Computed values

| Compound | Symmetry | Method | HSE06-calculated overall uniaxial share of spin polarisation at the valence band edge [%] | HSE06 spin-splitting energy ΔE at the CBM [meV] | HSE06 linear spin-splitting constant α_CBM [eV Å] | Rashba character of the spin texture around the conduction band minimum in HSE06 [%] | Valley splitting at the valence band maximum (HSE06) [meV] | Eg^dir − Eg (HSE06+SOC) [eV] |
|---|---|---|---|---|---|---|---|---|
| AgCuSiTe4Zn | #82 | HSE06 with spin-orbit coupling | 50 | 0.000 | 0.03 | 0.00 | 0.000 | 0.00 |